Simulation summary

The 99Ru Mössbauer resonance in monoclinic intermetallic Nb₆CoRu₅ in C2/m was studied in DFT (r2SCAN), where its mean isomer shift against Ru metal equals 0.07 mm/s.
Within DFT (r2SCAN), the 99Ru Mössbauer spectrum of Sc4VRu5 in P4/mmm is found to have a mean isomer shift against Ru metal of -0.07 mm/s.